Computed values

1. rhombohedral GaIn$_{6}$As$_{7}$ in No. 146, on the lattice of In6GaP7: GW (G0W0@r2SCAN) calculated energy band gap 1.1 eV